[r2SCAN] orthorhombic YAg6In6 [Immm]: electric field gradient Vzz at Y = -0.76 ×10²¹ V/m², EFG asymmetry parameter η at the Y site = 0.97